Simulation summary

Task: estimate the r²SCAN+DMFT at 600 K with a fixed double counting result for triclinic La2Fe2GaGe2Si in P1 (double counting: fixed, bands: r2scan, kelvin: 600).
Answer: share of the density of states projected onto magnetic ions at the poorer gap edge in dynamical mean-field theory (0 if there is no gap or a wide band sets it) 0.00 %

Q: What does r²SCAN+DMFT at 600 K with a fixed double counting give for monoclinic Fe3GaAl2 in C2/m (double counting: fixed, bands: r2scan, kelvin: 600)?
A: The share of the density of states projected onto magnetic ions at the poorer gap edge in dynamical mean-field theory (0 if there is no gap or a wide band sets it) is 0.00 %.

Q: What does r²SCAN+DMFT at 600 K with a fixed double counting give for orthorhombic CoNiB in Fmmm (double counting: fixed, bands: r2scan, kelvin: 600)?
A: The share of the density of states projected onto magnetic ions at the poorer gap edge in dynamical mean-field theory (0 if there is no gap or a wide band sets it) is 0.00 %.

Task: estimate the PBEsol+DMFT at 600 K with a fixed double counting result for orthorhombic FePtSi2 in Pmn2_1 (double counting: fixed, bands: pbesol, kelvin: 600).
Answer: share of the density of states projected onto magnetic ions at the poorer gap edge in dynamical mean-field theory (0 if there is no gap or a wide band sets it) 0.00 %

Task: estimate the r²SCAN+DMFT at 600 K with a fixed double counting result for B2 TiAl in Pm-3m (double counting: fixed, bands: r2scan, kelvin: 600).
Answer: share of the density of states projected onto magnetic ions at the poorer gap edge in dynamical mean-field theory (0 if there is no gap or a wide band sets it) 0.00 %

Task: estimate the r²SCAN+DMFT at 600 K with U = 3.3 eV and J = 0.41 eV result for tetragonal RbTc4O8 in I4/m (u: 3.3, j: 0.41, double counting: following, bands: r2scan, kelvin: 600).
Answer: share of the density of states projected onto magnetic ions at the poorer gap edge in dynamical mean-field theory (0 if there is no gap or a wide band sets it) 0.00 %

Q: What does PBEsol+DMFT at 600 K with a fixed double counting give for MAB phase Mn2AlB2 in Cmmm (double counting: fixed, kelvin: 600)?
A: The share of the density of states projected onto magnetic ions at the poorer gap edge in dynamical mean-field theory (0 if there is no gap or a wide band sets it) is 0.00 %.

Task: estimate the r²SCAN+DMFT at 600 K with a fixed double counting result for YMnCoSi2 in P4/nmm (double counting: fixed, bands: r2scan, kelvin: 600).
Answer: share of the density of states projected onto magnetic ions at the poorer gap edge in dynamical mean-field theory (0 if there is no gap or a wide band sets it) 0.00 %

Task: estimate the PBEsol+DMFT at 600 K result for SmVO3 in Pnma (remark: 4f levels left out).
Answer: share of the density of states projected onto magnetic ions at the poorer gap edge in dynamical mean-field theory (0 if there is no gap or a wide band sets it) 84 %

Task: estimate the r²SCAN+DMFT at 600 K with a fixed double counting result for hexagonal Mn3AlC2 in P6_3/mmc (double counting: fixed, bands: r2scan, kelvin: 600).
Answer: share of the density of states projected onto magnetic ions at the poorer gap edge in dynamical mean-field theory (0 if there is no gap or a wide band sets it) 0.00 %

Q: What does PBEsol+DMFT at 600 K with a fixed double counting give for tetragonal Ru3V2O10 in P4_2/mnm (double counting: fixed, bands: pbesol, kelvin: 600)?
A: The share of the density of states projected onto magnetic ions at the poorer gap edge in dynamical mean-field theory (0 if there is no gap or a wide band sets it) is 0.00 %.

Task: estimate the r²SCAN+DMFT at 600 K with a fixed double counting result for Fe8Pt in I4/mmm.
Answer: share of the density of states projected onto magnetic ions at the poorer gap edge in dynamical mean-field theory (0 if there is no gap or a wide band sets it) 0.00 % and DMFT lasting moment m averaged over the Fe sites 1.97 μ_B

Q: What does PBEsol+DMFT at 600 K with U = 4.6 eV and a fixed double counting give for cubic HfTi7 in Im-3m (u: 4.6, double counting: fixed, bands: pbesol, kelvin: 600)?
A: The share of the density of states projected onto magnetic ions at the poorer gap edge in dynamical mean-field theory (0 if there is no gap or a wide band sets it) is 0.00 %.

Q: What does PBEsol+DMFT at 600 K with a fixed double counting give for thiospinel CuV2S4 (double counting: fixed, bands: pbesol, kelvin: 600)?
A: The share of the density of states projected onto magnetic ions at the poorer gap edge in dynamical mean-field theory (0 if there is no gap or a wide band sets it) is 0.00 %.

Task: estimate the PBEsol+DMFT at 600 K result for Nb3V2N6 in P63/mcm (double counting: following, bands: pbesol, kelvin: 600).
Answer: share of the density of states projected onto magnetic ions at the poorer gap edge in dynamical mean-field theory (0 if there is no gap or a wide band sets it) 0.00 %

Q: What does PBEsol+DMFT at 600 K with a fixed double counting give for tetragonal NbCoC in P4/nmm (double counting: fixed, bands: pbesol, kelvin: 600)?
A: The share of the density of states projected onto magnetic ions at the poorer gap edge in dynamical mean-field theory (0 if there is no gap or a wide band sets it) is 0.00 %.